Simulation summary

r2SCAN+rVV10 gives Pnma K2SO4(001) on Fd-3m Si(110) a work of separation of 0.430 J/m², a shortest distance across of 1.81 Å and an interface dipole of -3.29 eV. r2SCAN+rVV10 predicts that a Rh(111)/Ta(111) junction has a work of separation of 5.41 J/m², a shortest distance across of 2.44 Å and a contact potential of 1.27 eV. r2SCAN+rVV10 gives a CuBSe₂(110)/MgWO₄(110) junction a work of separation of 0.660 J/m², a shortest distance across of 1.44 Å and an interface dipole of 1.01 eV. r2SCAN+rVV10 predicts that a CdBr₂(0001) [4H polytype]/GaAs(111)B junction has a work of separation of 0.219 J/m², a shortest distance across of 2.72 Å and an interface dipole of -0.719 eV. r2SCAN+rVV10 gives a CdZnTe₂(100) [zincblende (110)]/BaAgSb(101̄0) junction a work of separation of 0.45 J/m², a shortest distance across of 2.67 Å and an interface dipole of 0.61 eV. r2SCAN+rVV10 gives a Bi₂Te₂Se(0001)/Ta₃N₅(001) junction a work of separation of 0.56 J/m² and a shortest distance across of 2.97 Å. r2SCAN+rVV10 gives a Tc(0001)/La₂SiO₅(010) junction (remark: this method failed a lab check: work of separation) a work of separation of 1.12 J/m². r2SCAN+rVV10 predicts that a W₅Si₃(110)/hexagonal BN(0001) junction (remark: this method failed a lab check: work of separation) has a work of separation of 0.43 J/m².